Calculated properties

[HSE06+SOC] AgGaTe2 [P-4m2], electrons: S at carrier concentration 1e+18 cm⁻³ and T = 600 K = -306 μV/K, S at carrier concentration 1e+19 cm⁻³ and T = 600 K = -190 μV/K, S at carrier concentration 1e+20 cm⁻³ and T = 600 K = -98 μV/K
[HSE06+SOC] wurtzite CdTe [P6_3mc], electrons: S at carrier concentration 1e+18 cm⁻³ and T = 600 K = -294 μV/K, S at carrier concentration 1e+19 cm⁻³ and T = 600 K = -125 μV/K